{"compound": "intermetallic Nb2Co2Pd", "space_group": "P4/mbm", "method": "DFT (r2SCAN)", "slope of ln(magnetic moment) vs. ln(volume)": 6.39, "modulus of hydrostatic compression [GPa]": 197}
{"compound": "intermetallic VMnRuZn", "space_group": "F-43m", "method": "DFT (r2SCAN)", "slope of ln(magnetic moment) vs. ln(volume)": 1.61}
{"compound": "Hf2Ti3Sb2", "space_group": "C2/m", "method": "DFT (r2SCAN)", "slope of ln(magnetic moment) vs. ln(volume)": 3.40, "modulus of hydrostatic compression [GPa]": 107}
{"compound": "intermetallic La3Co4Ga2", "space_group": "C2/m", "method": "DFT (r2SCAN)", "slope of ln(magnetic moment) vs. ln(volume)": 1.57, "modulus of hydrostatic compression [GPa]": 72.1}
{"compound": "Y2MnNi3Ga4", "space_group": "P-4m2", "method": "DFT (r2SCAN)", "slope of ln(magnetic moment) vs. ln(volume)": 0.63, "modulus of hydrostatic compression [GPa]": 109}
{"compound": "intermetallic EuAuCd", "space_group": "Pnma", "method": "DFT (r2SCAN)", "slope of ln(magnetic moment) vs. ln(volume)": 0.03, "modulus of hydrostatic compression [GPa]": 58.1}
{"compound": "intermetallic CoPt5Cu4", "space_group": "P4/mmm", "method": "DFT (r2SCAN)", "slope of ln(magnetic moment) vs. ln(volume)": -0.18, "modulus of hydrostatic compression [GPa]": 212}
{"compound": "intermetallic V9Mo", "space_group": "C2/m", "method": "DFT (r2SCAN)", "slope of ln(magnetic moment) vs. ln(volume)": 6.61}
{"compound": "Mn5S8", "space_group": "C2/m", "method": "DFT (r2SCAN)", "slope of ln(magnetic moment) vs. ln(volume)": 0.38, "modulus of hydrostatic compression [GPa]": 37.8}
{"compound": "HoTiSi", "space_group": "P4/nmm", "method": "DFT (r2SCAN)", "remark": "4f moments left out", "slope of ln(magnetic moment) vs. ln(volume)": 0.45, "modulus of hydrostatic compression [GPa]": 97.2}
{"compound": "perovskite-type YRh3B", "space_group": "Pm-3m", "method": "DFT (r2SCAN)", "slope of ln(magnetic moment) vs. ln(volume)": 6.39, "modulus of hydrostatic compression [GPa]": 195}
{"compound": "KTiS2 (potassium titanium sulfide)", "space_group": "R-3m", "method": "DFT (r2SCAN)", "slope of ln(magnetic moment) vs. ln(volume)": 0.25, "modulus of hydrostatic compression [GPa]": 58.2}
{"compound": "Cr5Se8 (chromium selenide)", "space_group": "C2/m", "method": "DFT (r2SCAN)", "slope of ln(magnetic moment) vs. ln(volume)": 0.51, "modulus of hydrostatic compression [GPa]": 56.1}
{"compound": "intermetallic TiTa4Fe5", "space_group": "P4/mmm", "method": "DFT (r2SCAN)", "slope of ln(magnetic moment) vs. ln(volume)": 3.04, "modulus of hydrostatic compression [GPa]": 191}
{"compound": "VSnSb (vanadium tin antimonide)", "space_group": "Fddd", "method": "DFT (r2SCAN)", "slope of ln(magnetic moment) vs. ln(volume)": 8.93, "modulus of hydrostatic compression [GPa]": 72.3}
{"compound": "Mn2CoSi (manganese cobalt silicide)", "space_group": "Pmmm", "method": "DFT (r2SCAN)", "slope of ln(magnetic moment) vs. ln(volume)": 1.51, "modulus of hydrostatic compression [GPa]": 129}
{"compound": "TiCrC2 (titanium chromium carbide)", "space_group": "P6_3/mmc", "method": "DFT (r2SCAN)", "slope of ln(magnetic moment) vs. ln(volume)": 16.4, "modulus of hydrostatic compression [GPa]": 255}
{"compound": "FeNi6Al", "space_group": "P4/mmm", "method": "DFT (r2SCAN)", "slope of ln(magnetic moment) vs. ln(volume)": 0.54, "modulus of hydrostatic compression [GPa]": 206}
{"compound": "Sc4PtC2 (scandium platinum carbide)", "space_group": "Cmcm", "method": "DFT (r2SCAN)", "slope of ln(magnetic moment) vs. ln(volume)": 0.34, "modulus of hydrostatic compression [GPa]": 126}
{"compound": "intermetallic LaYMg2", "space_group": "P4/mmm", "method": "DFT (r2SCAN)", "slope of ln(magnetic moment) vs. ln(volume)": 2.75, "modulus of hydrostatic compression [GPa]": 37.9}
{"compound": "Ba2ErCu3O7", "space_group": "Pmmm", "method": "DFT (r2SCAN)", "remark": "4f moments left out", "slope of ln(magnetic moment) vs. ln(volume)": 0.06, "modulus of hydrostatic compression [GPa]": 121}
{"compound": "CrPdAu2", "space_group": "P4/mmm", "method": "DFT (r2SCAN)", "slope of ln(magnetic moment) vs. ln(volume)": 0.33, "modulus of hydrostatic compression [GPa]": 146}
{"compound": "intermetallic Co5Ga3Sn2", "space_group": "Cmcm", "method": "DFT (r2SCAN)", "slope of ln(magnetic moment) vs. ln(volume)": 2.16, "modulus of hydrostatic compression [GPa]": 130}
{"compound": "Hf4CuGe (hafnium copper germanide)", "space_group": "I422", "method": "DFT (r2SCAN)", "slope of ln(magnetic moment) vs. ln(volume)": 10.1, "modulus of hydrostatic compression [GPa]": 132}
{"compound": "intermetallic Fe2MnGa", "space_group": "P4/mmm", "method": "DFT (r2SCAN)", "slope of ln(magnetic moment) vs. ln(volume)": 0.52, "modulus of hydrostatic compression [GPa]": 154}
{"compound": "NbMnFeGe (niobium manganese iron germanide)", "space_group": "F-43m", "method": "DFT (r2SCAN)", "slope of ln(magnetic moment) vs. ln(volume)": 1.98, "modulus of hydrostatic compression [GPa]": 145}
{"compound": "intermetallic LuNi4Au", "space_group": "F-43m", "method": "DFT (r2SCAN)", "slope of ln(magnetic moment) vs. ln(volume)": 2.54, "modulus of hydrostatic compression [GPa]": 168}
{"compound": "Pt2VGe (platinum vanadium germanide)", "space_group": "Pmma", "method": "DFT (r2SCAN)", "slope of ln(magnetic moment) vs. ln(volume)": 2.68, "modulus of hydrostatic compression [GPa]": 177}
{"compound": "intermetallic La4InBi", "space_group": "C2/c", "method": "DFT (r2SCAN)", "slope of ln(magnetic moment) vs. ln(volume)": 4.31, "modulus of hydrostatic compression [GPa]": 37.4}
{"compound": "antiperovskite manganese nickel nitride", "method": "DFT (r2SCAN)", "slope of ln(magnetic moment) vs. ln(volume)": 0.87, "modulus of hydrostatic compression [GPa]": 137}
{"compound": "intermetallic Y5Sn", "space_group": "Cmmm", "method": "DFT (r2SCAN)", "slope of ln(magnetic moment) vs. ln(volume)": 2.18, "modulus of hydrostatic compression [GPa]": 45.3}
{"compound": "Gd3MgO (gadolinium magnesium oxide)", "space_group": "Pm-3m", "method": "DFT (r2SCAN)", "slope of ln(magnetic moment) vs. ln(volume)": 0.13, "modulus of hydrostatic compression [GPa]": 66.4}